First-principles data

## SrVHO2 (space group P4/mmm)
r²SCAN results
Neel temperature: 428 K
mean field temperature: 646 K
Curie Weiss temperature: -551 K
magnon bandwidth: 179 meV
fastest magnon speed: 67 km/s
slowest magnon speed: 26 km/s
experiment: Néel temperature 378 K

## CuPd(110)/Sc2Si2O7(111) (thortveitite structure) stack
r2SCAN+rVV10 results
remark: this method failed a lab check: a work of adhesion's change between two substrates
work of separation: 0.850 J/m²
work of adhesion (at most twice the metal's surface energy): 0.852 J/m²
contact angle: 124 degrees

## monoclinic La3Co2Ga3 (space group #12)
r²SCAN results
mean Bader basin volume (La): 23.4 Å³
mean Bader basin volume (Co): 16.2 Å³
mean Bader basin volume (Ga): 24.1 Å³

## hexagonal Ba2Sr3Sb3 (space group #193)
r2SCAN+rVV10 results
plasma frequency: 0.77 eV
rms Fermi velocity: 2.51 ×10⁵ m/s
resistivity times mean free path: 220 ×10⁻¹⁶ Ω m²
lowest plasma frequency: 0.47 eV
highest plasma frequency: 1.16 eV
resistivity times mean free path along best axis: 103 ×10⁻¹⁶ Ω m²

## trigonal KGeO6I(11-20) (space group #149), slab thickness = 5.0 Å
r²SCAN results
surface ionization energy: 6.25 eV

## monoclinic In2TiF6 (space group #12)
TPSSh results
computed smallest direct gap: 2.192 eV

## orthorhombic La2Co3Si5 (space group #72)
r²SCAN results
electrons per atom (filled shells, La 5d): 2.5
band centre from the Fermi level (filled shells, La 5d): -2.93 eV
electrons per atom (filled shells, La 4f): 0.2
band centre from the Fermi level (filled shells, La 4f): -1.85 eV
electrons per atom (filled shells, Co 3d): 8.0
band centre from the Fermi level (filled shells, Co 3d): -1.66 eV

## orthorhombic La3Ge (space group #62)
r²SCAN results
resistivity times mean free path along worst axis: 73.1 ×10⁻¹⁶ Ω m²
spin polarisation of current: 21 %

## trigonal Na7CaTi8Te16 (space group #164)
r²SCAN results
remark: the magnetic order is undecided
largest atomic moment: 1.06 μB
magnetisation: 0.12 T
size of the spin polarisation at Fermi level: 100 %
lead of parallel spins over the best other order: 2 meV per magnetic atom

## V4Mn3Fe (space group Pmmm)
r²SCAN results
volume: 13.3 Å³ per atom

## PdPt9Sn2 (space group P4/mmm)
r²SCAN results
nearest neighbours (Pt–Sn): 2.79 Å
nearest neighbours (Pd–Pt): 2.80 Å
nearest neighbours (Pt–Pt): 2.80 Å

## HgCdTe2(100) [zincblende (110)] on an InS(100) substrate, lattice match 2
r2SCAN+rVV10 results
work of separation: 0.144 J/m²
shortest distance across: 2.52 Å
interface dipole: -0.986 eV